First-principles data

1. Mn2NiAs2 [P-4m2]: r2SCAN unit cell volume (5 atoms) 79.20 Å³
2. SO2 [P21]: r2SCAN+D3(BJ) (remark: doubtful: two programs disagree under rVV10) cell volume (6 atoms) 107.2 Å³